Simulation summary

Within DFT-r2SCAN, Ti4ZnC3 [P63/mmc] is found to have a permittivity at 633 nm (ε1) of 7.4 and a permittivity at 633 nm (ε2) of 13.
Hg2TeS [P-4m2] was studied in SOGGA11, where its energy of mixing from HgTe and HgS in the F-43m structure equals 30.33 meV/atom.